DFT results

compound  space group  theory  result
Cu3NbO4  I-42m  HSE06 with spin–orbit coupling  undoped Seebeck coefficient (900 K) -669 μV/K
Li2BaSiS4  I-42m, tetragonal  r²SCAN  field gradient Vzz (Li) 0.174 ×10²¹ V/m²; field gradient's asymmetry (Li) 0.00; quadrupole coupling size (Li) 0.168 MHz; highest NQR line (Li) 0.084 MHz; field gradient Vzz (Ba) -2.37 ×10²¹ V/m²; field gradient's asymmetry (Ba) 0.00